tetragonal B2PAs [I-42d] by r2SCAN meta-GGA -> compression modulus 156 GPa
tetragonal Pd4YSr2Sb3 [P-4m2] by r2SCAN meta-GGA -> compression modulus 78 GPa
hexagonal TiLa3P5 [P63/mcm] by r2SCAN meta-GGA -> compression modulus 79 GPa
tetragonal Rh5FeMn4 [P4/mmm] by r2SCAN meta-GGA -> compression modulus 190 GPa
tetragonal Co4PtFeMn4 [P4mm] by r2SCAN meta-GGA -> compression modulus 178 GPa
cubic IrMnTiHf [F-43m] by r2SCAN meta-GGA -> compression modulus 211 GPa
monoclinic Sn2CdPbTe4 [P2/m] by PET-OMat-S (machine-learned potential) -> compression modulus 41 GPa
D022 tantalum trialuminide by r2SCAN meta-GGA -> compression modulus 143 GPa